Calculated properties

When N7Si4SrTm (P63mc) is calculated with r2SCAN shifted to the HSE06 gap, the refractive index perpendicular to the c axis at 589 nm is 2.15 and the index of refraction for c-polarized light (589 nm) is 2.16.
We ran r2SCAN on InSn3Sr2 (Cm) and found that its mean atoms-in-molecules (AIM) basin volume for Sr is 21.6 Å^3, its mean atoms-in-molecules (AIM) basin volume for In is 32.4 Å^3 and its mean atoms-in-molecules (AIM) basin volume for Sn is 36.8 Å^3.